a-Te0.52Sb0.33Se0.15 | r²SCAN with HSE06's shift (remark: a learned potential made the glass; this method failed a lab check: Tauc gap, between like materials) | computed Tauc bandgap E_g: 0.714 eV
V2AuGa (P4/mmm) | r2SCAN | V_zz at the V nucleus: 2.04 ×10²¹ V/m² | electric field gradient asymmetry η at the vanadium nucleus: 0.32 | magnitude of C_Q(V): 2.56 MHz | highest nuclear quadrupole resonance frequency of vanadium: 0.544 MHz | V_zz at the Ga nucleus: -6.23 ×10²¹ V/m² | electric field gradient asymmetry η at the gallium nucleus: 0.00
orthorhombic YGaTe3 (Ama2, #40) | HSE06+SOC | undoped a-axis Seebeck coefficient at 600 K: -85 uV/K | undoped a-axis Seebeck coefficient at 900 K: -82 uV/K | intrinsic b-axis thermopower at 600 K: -429 uV/K | intrinsic b-axis thermopower at 900 K: -321 uV/K | S_c (undoped, 600 K): -134 uV/K | S_c (undoped, 900 K): -167 uV/K
monoclinic KGd3O2NI3 (C2/m, #12) | HSEsol | computed energy gap: 3.5 eV
LaPt2Ge (Pnma) | r2SCAN | La 5d PDOS per atom integrated over occupied states: 2.1 | normalized first moment of the occupied La 5d projected density of states about E_F: -3.31 eV | La 4f PDOS per atom integrated over occupied states: 0.2 | normalized first moment of the occupied La 4f projected density of states about E_F: -2.60 eV | Pt 5d PDOS per atom integrated over occupied states: 9.0 | normalized first moment of the occupied Pt 5d projected density of states about E_F: -3.57 eV
tetragonal Zr2Rh4Pd2B (I4/mmm, #139) | r2SCAN | shear modulus G: 86.7 GPa | tensile modulus: 230 GPa | Poisson's ratio: 0.33 | crystal density: 10.4 g cm⁻³ | modulus of hydrostatic compression: 220 GPa | universal anisotropy: 0.14
triclinic C24H30Cl4N4O2 (P-1, #2) | r²SCAN+rVV10 | V_zz at the O nucleus: -12.7 ×10²¹ V/m² | electric field gradient asymmetry η at the oxygen nucleus: 0.80 | magnitude of C_Q(O): 7.89 MHz | highest nuclear quadrupole resonance frequency of oxygen: 2.15 MHz
orthorhombic BaPtGaSn2 (Imm2, #44) | LDA (remark: doubtful: it includes the strain energy of another functional's geometry) | formation enthalpy: -0.7 eV per atom
monoclinic Rh3Cu (C2/m, #12) | r2SCAN | product of resistivity and electron mean free path along the least favourable axis: 17.2 ×10⁻¹⁶ Ω m²
triclinic C26H28N4O10 (P-1, #2) | HSE06 | computed minimum direct band gap: 2.61 eV | computed band gap with SOC: 2.61 eV
CaMgPO4F (C2/c) | TM | computed maximum gap around the Fermi energy: 5.783 eV | computed electronic gap between occupied and empty levels: 5.783 eV
Ag4Bi3InS8 (R-3m), holes | HSE06+SOC | thermopower at 600 K for a doping level of 1e+18 cm⁻³: 33 uV/K | thermopower at 600 K for a doping level of 1e+19 cm⁻³: 117 uV/K | thermopower at 600 K for a doping level of 1e+20 cm⁻³: 225 uV/K | thermopower at 600 K for a doping level of 1e+21 cm⁻³: 114 uV/K
rhombohedral Pa2O4Te (R-3m, #166) | r²SCAN shifted to the HSE06 gap | index of refraction at 589 nm for light polarized perpendicular to the c-axis: 2.86 | refractive index n_c at 589 nm: 3.77
orthorhombic ZrTe5 (Cmcm, #63), biaxially strained by -3% in the (001) plane | r²SCAN+D3(BJ) | d_max from Te to its first coordination shell: 3.582 Å | strain along the (001) plane normal: 1.458 %
rhombohedral Ag3Mn3VSe8 (R-3m, #166) | PET-OMat-S (machine-learned potential) | incompressibility: 54 GPa
rhombohedral BaZr4(AsO4)6 (R-3, #148) | r2SCAN | computed energy gap: 5.2 eV